Calculated properties

Q: What does DFT-r2SCAN give for a (211)-oriented La5Sn3 surface (space group No. 140) (terminated by La over La and La)?
A: The work function is 2.63 eV.